First-principles data

At the r²SCAN+U level, Sr₂Cu₂CoAlO₇ in No. 46 shows a closest Al–O contact distance of 1.82 Å, a closest Co–O contact distance of 1.83 Å, a closest Cu–O contact distance of 1.96 Å and a closest Sr–O contact distance of 2.42 Å. At the r²SCAN level, RuPd₄Pt₁₅ in No. 123 shows a minimum Pt–Pt interatomic distance of 2.75 Å, a closest Ru–Pt contact distance of 2.75 Å and a closest Pd–Pt contact distance of 2.78 Å. According to r²SCAN+rVV10, Cs2TeS4 in C2/m has a minimum S–S interatomic distance of 2.07 Å, a closest Te–S contact distance of 2.72 Å and a closest Cs–S contact distance of 3.54 Å. At the r²SCAN level, CaCoGa₃ in No. 62 shows a closest Co–Ga contact distance of 2.34 Å and a closest Ca–Ga contact distance of 3.01 Å. At the r²SCAN level, Ca3Ce2HfN6 in C2/m shows a closest Hf–N contact distance of 2.26 Å, a closest Ce–N contact distance of 2.40 Å and a closest Ca–N contact distance of 2.50 Å. At the r²SCAN+rVV10 level, Na₃CeAc₂S₆ in No. 12 shows a closest Ce–S contact distance of 2.87 Å, a closest Na–S contact distance of 2.95 Å and a closest Ac–S contact distance of 2.97 Å. According to r²SCAN, TbFeSi in No. 129 has a closest Fe–Si contact distance of 2.41 Å and a closest Tb–Fe contact distance of 2.95 Å. At the r²SCAN+rVV10 level, Rb6O2BrCl in Cmmm shows a closest Rb–O contact distance of 2.71 Å, a closest Rb–Cl contact distance of 3.39 Å and a closest Rb–Br contact distance of 3.43 Å. At the r²SCAN level, Sr₅Au₆ in No. 65 shows a minimum Au–Au interatomic distance of 2.73 Å and a closest Sr–Au contact distance of 3.17 Å. According to r²SCAN, HfPd₅In₂ in No. 139 has a closest Pd–In contact distance of 2.79 Å, a closest Hf–Pd contact distance of 2.81 Å and a minimum Pd–Pd interatomic distance of 2.81 Å. According to r²SCAN, CsZnTiOF5 in Imma has a closest Ti–O contact distance of 1.86 Å, a closest Ti–F contact distance of 1.93 Å, a closest Zn–F contact distance of 1.98 Å and a closest Cs–F contact distance of 3.11 Å. At the r²SCAN level, Hf₅NbZn₄ in No. 123 shows a closest Hf–Zn contact distance of 2.85 Å and a closest Hf–Nb contact distance of 2.92 Å. At the r²SCAN+rVV10 level, CsLiUSe₃ in No. 63 shows a closest Li–Se contact distance of 2.53 Å, a closest U–Se contact distance of 2.85 Å and a closest Cs–Se contact distance of 3.62 Å. At the r²SCAN+rVV10 level, Cs₂TcBr₄Cl₂ in No. 12 shows a closest Tc–Cl contact distance of 2.37 Å, a closest Tc–Br contact distance of 2.52 Å and a closest Cs–Br contact distance of 3.64 Å. According to r²SCAN+rVV10, Na₃Sc₂TiTe₆ in No. 12 has a closest Ti–Te contact distance of 2.86 Å, a closest Sc–Te contact distance of 2.93 Å and a closest Na–Te contact distance of 3.16 Å. At the r²SCAN level, ZrNbSn in No. 139 shows a minimum Nb–Nb interatomic distance of 2.86 Å and a closest Zr–Sn contact distance of 2.92 Å. At the r²SCAN+U level, Ca₂TiTaO₆ in No. 12 shows a closest Ta–O contact distance of 1.98 Å, a closest Ti–O contact distance of 2.00 Å and a closest Ca–O contact distance of 2.34 Å. According to r²SCAN+rVV10, Bi₃SbSe₃ in No. 11 has a closest Bi–Se contact distance of 2.73 Å and a closest Bi–Sb contact distance of 3.00 Å. According to r²SCAN, Sr₅Al in No. 12 has a closest Sr–Al contact distance of 3.39 Å and a minimum Sr–Sr interatomic distance of 3.90 Å. According to r²SCAN+rVV10, As₄Te₃ in No. 166 has a minimum As–As interatomic distance of 2.60 Å and a closest As–Te contact distance of 2.80 Å. According to r²SCAN, Si₆₄F in No. 215 has a closest Si–F contact distance of 2.34 Å and a minimum Si–Si interatomic distance of 2.35 Å. At the r²SCAN+rVV10 level, C12H10BrNO in P-1 shows a closest C–H contact distance of 1.08 Å, a closest C–N contact distance of 1.16 Å, a closest C–O contact distance of 1.22 Å, a minimum C–C interatomic distance of 1.35 Å and a closest C–Br contact distance of 1.98 Å. At the r²SCAN level, AcAlF₆ in No. 166 shows a closest Al–F contact distance of 1.80 Å and a closest Ac–F contact distance of 2.65 Å. According to r²SCAN+U, Li₄Cr₃Nb₂V₃O₁₆ in No. 8 has a closest Li–O contact distance of 1.78 Å, a closest V–O contact distance of 1.93 Å, a closest Nb–O contact distance of 1.94 Å and a closest Cr–O contact distance of 1.95 Å. According to r²SCAN, GdAuSn in P63mc has a closest Au–Sn contact distance of 2.82 Å and a closest Gd–Au contact distance of 3.02 Å. According to r²SCAN, MnCu₃Au₂ in No. 70 has a minimum Cu–Cu interatomic distance of 2.59 Å, a closest Cu–Au contact distance of 2.68 Å and a closest Mn–Cu contact distance of 2.68 Å. According to r²SCAN, Y2Hf4Al3C3 in C2/c has a closest Hf–C contact distance of 2.24 Å, a closest Y–C contact distance of 2.53 Å and a minimum Al–Al interatomic distance of 2.90 Å. At the r²SCAN+rVV10 level, BiTeSe in C2/m shows a closest Bi–Se contact distance of 2.68 Å and a minimum Te–Te interatomic distance of 2.75 Å. At the r²SCAN level, Rb4RhO5 in I4 shows a closest Rh–O contact distance of 1.83 Å and a closest Rb–O contact distance of 2.73 Å. According to r²SCAN, Zr4Ti2C3S3 in C2/c has a closest Ti–C contact distance of 2.19 Å, a closest Zr–C contact distance of 2.29 Å and a closest Ti–S contact distance of 2.62 Å. According to r²SCAN+rVV10, Rb₄LiCe₃Te₈ in No. 166 has a closest Ce–Te contact distance of 3.11 Å, a closest Li–Te contact distance of 3.15 Å and a closest Rb–Te contact distance of 3.61 Å. At the r²SCAN+rVV10 level, Sr7TeI12 in R-3 shows a closest Sr–I contact distance of 3.23 Å and a closest Sr–Te contact distance of 3.34 Å.